First-principles data

With DFT (r2SCAN), we obtain for Be₄CdTe₅ in I4̄m2 a lowest optical phonon frequency at Γ (imaginary shown as negative) of 40.78 cm^-1, a direction-averaged CLTE at 300 K of 7.271 ppm/K, a mean Gruneisen parameter ⟨γ⟩ (300 K) of 0.832, a Cp(300 K) of 217.8 J/(mol K) and an entropy S at T = 298.15 K of 313.4 J/(mol K).
With PET-OMAD-S (machine-learned potential), we obtain for InAlBAs3 in Cm a lowest optical phonon frequency at Γ (imaginary shown as negative) of 66.68 cm^-1, a direction-averaged CLTE at 300 K of 5.384 ppm/K, a mean Gruneisen parameter ⟨γ⟩ (300 K) of 0.701, a Cp(300 K) of 130.20 J/(mol K) and an entropy S at T = 298.15 K of 171.54 J/(mol K).
With PET-OMAD-S (machine-learned potential), we obtain for NiNbAl₂ in P4/mmm a lowest optical phonon frequency at Γ (imaginary shown as negative) of 124.5 cm^-1, a direction-averaged CLTE at 300 K of 9.142 ppm/K, a mean Gruneisen parameter ⟨γ⟩ (300 K) of 1.623, a Cp(300 K) of 90.88 J/(mol K) and an entropy S at T = 298.15 K of 109.12 J/(mol K).
With DFT (r2SCAN), we obtain for VIr3 in Pm-3m a lowest optical phonon frequency at Γ (imaginary shown as negative) of 120.0 cm^-1, a direction-averaged CLTE at 300 K of 6.869 ppm/K, a mean Gruneisen parameter ⟨γ⟩ (300 K) of 2.517, a Cp(300 K) of 97.44 J/(mol K) and an entropy S at T = 298.15 K of 132.00 J/(mol K).
Calculations on Cu₂InAlO₄ in C2/m with DFT (r2SCAN) yield a lowest optical phonon frequency at Γ (imaginary shown as negative) of 104.5 cm^-1, a direction-averaged CLTE at 300 K of 5.049 ppm/K, a mean Gruneisen parameter ⟨γ⟩ (300 K) of 0.857, a Cp(300 K) of 152.80 J/(mol K) and an entropy S at T = 298.15 K of 162.80 J/(mol K).
With DFT-PBEsol, we obtain for Sc2RuAl in Fm-3m a lowest optical phonon frequency at Γ (imaginary shown as negative) of 121.8 cm^-1, a direction-averaged CLTE at 300 K of 9.912 ppm/K, a mean Gruneisen parameter ⟨γ⟩ (300 K) of 1.599, a Cp(300 K) of 94.36 J/(mol K) and an entropy S at T = 298.15 K of 121.12 J/(mol K).
Calculations on TiPd₂In in Fm3̄m with PET-OMAD-S (machine-learned potential) yield a lowest optical phonon frequency at Γ (imaginary shown as negative) of 91.64 cm^-1, a direction-averaged CLTE at 300 K of 15.16 ppm/K, a mean Gruneisen parameter ⟨γ⟩ (300 K) of 2.773, a Cp(300 K) of 99.80 J/(mol K) and an entropy S at T = 298.15 K of 164.64 J/(mol K).
Calculations on AgAlSiTe₄ in I4̄ with DFT-PBEsol yield a lowest optical phonon frequency at Γ (imaginary shown as negative) of 46.37 cm^-1, a one-third of the trace of the high-frequency dielectric tensor of 10.80, a direction-averaged CLTE at 300 K of 10.10 ppm/K, a mean Gruneisen parameter ⟨γ⟩ (300 K) of 0.781, a Cp(300 K) of 164.92 J/(mol K) and an entropy S at T = 298.15 K of 281.40 J/(mol K).
With DFT-PBEsol, we obtain for Te in P3₁21 (pressurized to 1.5 GPa) a lowest optical phonon frequency at Γ (imaginary shown as negative) of 79.84 cm^-1, a direction-averaged CLTE at 300 K of 10.88 ppm/K, an α⊥c(300 K) of 13.99 ppm/K, a mean Gruneisen parameter ⟨γ⟩ (300 K) of 1.080, a Cp(300 K) of 24.75 J/(mol K) and an entropy S at T = 298.15 K of 47.76 J/(mol K). Experiment gives Te (P3121) at ambient pressure a Grüneisen parameter of 1.28 (thermodynamic) and a heat capacity of 25.72 J/(mol K). Experiment gives Te (hexagonal, P3121) at ambient pressure a standard entropy of 11.88 cal/(mol K). Experiment gives Te (trigonal, P3121) at ambient pressure a linear thermal expansion coefficient of 16.7 10⁻⁶/K (average over directions) and a linear thermal expansion coefficient of 27.2 10⁻⁶/K (single crystal, in the basal plane, 293 to 373 K).
Calculations on Be₅Zr in P6/mmm with DFT-PBEsol yield a lowest optical phonon frequency at Γ (imaginary shown as negative) of 268.7 cm^-1, a direction-averaged CLTE at 300 K of 8.592 ppm/K, a mean Gruneisen parameter ⟨γ⟩ (300 K) of 1.199, a Cp(300 K) of 104.34 J/(mol K) and an entropy S at T = 298.15 K of 79.02 J/(mol K).
Calculations on SnCSi₆ in P4̄2m with DFT-PBEsol yield a lowest optical phonon frequency at Γ (imaginary shown as negative) of 62.10 cm^-1, a direction-averaged CLTE at 300 K of 2.368 ppm/K, a mean Gruneisen parameter ⟨γ⟩ (300 K) of 0.385, a Cp(300 K) of 160.24 J/(mol K) and an entropy S at T = 298.15 K of 171.28 J/(mol K).
Calculations on CuSbSn in F4̄3m with DFT (r2SCAN) yield a lowest optical phonon frequency at Γ (imaginary shown as negative) of 73.93 cm^-1, a Cp(300 K) of 76.68 J/(mol K) and an entropy S at T = 298.15 K of 143.67 J/(mol K).
With DFT-PBEsol, we obtain for CaMgGe in Pnma a lowest optical phonon frequency at Γ (imaginary shown as negative) of 91.99 cm^-1, a direction-averaged CLTE at 300 K of 15.87 ppm/K, a mean Gruneisen parameter ⟨γ⟩ (300 K) of 1.395, a Cp(300 K) of 71.76 J/(mol K) and an entropy S at T = 298.15 K of 96.36 J/(mol K).